Calculated properties

1. CrK3F6 (Fm-3m, No. 225): r2SCAN+U Nv at room temperature 3.5e+21 cm⁻³, energy separation to the next valence band of the same spin 0.00 eV, depth of the opposite-spin valence-band top below the VBM 2.43 eV